DFT results

Formula & Symmetry & System & Method & Remark & Computed band gap [eV] \\
\hline
orthorhombic YIr2B2 & Fddd & - & HSE06 & - & 0.0 \\
orthorhombic ScGaAlN3 & Imm2 & at 5 GPa & evGW@r2SCAN & - & 3.5 \\
Pb4SnS3Se2 & I4mm & - & r2SCAN & - & 0.2 \\
orthorhombic HfAu4Ga & Cmmm & (100) surface, 9.8 Å film & HSE12s & - & 0.0 \\
tetragonal Zr2Pt2GaSb & I-42d & - & GW (G₀W₀@r2SCAN) & - & 1.4 \\
NbRu3Al2 & Cmmm & - & HSEsol & - & 0.0 \\
Zr3VN4 & Pmm2 & on the lattice of Zr3TiN4 & r2SCAN & - & 0.0 \\
monoclinic K6U5V2O23 & P2_1/c & - & HSE06 & - & 3.8 \\
monoclinic Ca2(O2)Br3 & C2/m & - & HSE06 & - & 3.2 \\
Sm2Co15Ga2 & R-3m & - & r2SCAN & 4f levels left out & 0.0 \\
tetragonal CaPtGa3 & I4mm & - & r2SCAN & - & 0.0 \\
rhombohedral KSeF6 & R-3m & - & HSE06 & - & 1.7 \\
tetragonal CsKRb2Mg4P4 & I4mm & - & PBE0 & - & 2.9 \\
tetragonal KVF2Cl2 & P4/mmm & - & r2SCAN+rVV10 & - & 0.0 \\
tetragonal AgCdHgBSe4 & I-4 & +3% uniaxial strain along [100] & r2SCAN & - & 0.2 \\
tetragonal RhNiCu3Al5 & P4mm & +2% biaxial strain in the (100) plane, other dimensions held & WC & - & 0.0 \\
orthorhombic Sc2CrC3 & Pbam & - & HSE06 & - & 0.0 \\
tetragonal Ga4P3Bi & I-42m & - & B3LYP & - & 1.5 \\
CaBi2Ta2O9 & Cmc21 & - & r2SCAN & - & 3.5 \\
tetragonal BaCuFeAmO5 & P4mm & - & HSE06 & - & 1.9 \\
tetragonal Ba4Al6WO16 & I-4m2 & - & HSE06 & - & 5.6 \\
Ca5Sn2P6 & Pbam & - & r2SCAN & - & 0.6 \\
tetragonal MgRhCu2 & I-4m2 & on the lattice of MgAgCu2 & HSE06 & - & 0.0 \\
ZnInGaSe3Te & P1 & - & HSE06 & - & 2.0 \\